Task: estimate the revTPSS result for Cs2CaS2 (space group Ibam).
Answer: computed direct gap Eg,dir 3.171 eV

Q: What does r²SCAN give for Y5AsS4 (space group Immm) (remark: metallic, and in good metals electrons carry most of the heat)?
A: The B/G ratio is 1.81, the vl is 5.79 km s⁻¹, the shear wave velocity is 3.26 km s⁻¹, the average acoustic velocity is 3.63 km s⁻¹, the Debye temperature is 387 K and the minimal lattice thermal conductivity (k_min) is 0.88 W m-1 K-1.